monoclinic ScBi₂O₄F (C2/m), lattice fixed to that of Bi₂TlO₄F / BEEF-vdW / calculated band gap 2.45 eV
orthorhombic Rh₃BaGe₂ (Imma) / DFT-r2SCAN / calculated band gap 0.00 eV
trigonal CuLuSSe (P3m1) / HSE03 / calculated band gap 2.08 eV
KLiScCl5 (C2/c) / DFT-HSE06 / calculated band gap 5.23 eV
rhombohedral In₄GaAs₃P₂ (R3m) / HSEsol / calculated band gap 0.58 eV
orthorhombic Cr₂V₂NbTa (Imm2), superlattice with 1/1 periodicity / revTPSS / calculated band gap 0.00 eV
MgCdHg3S5 (R3m) / DFT-HSE06 / calculated band gap 1.13 eV
triclinic C₉H₈Cl₃NO₂ (P1̄) / DFT-HSE06 / calculated band gap 3.98 eV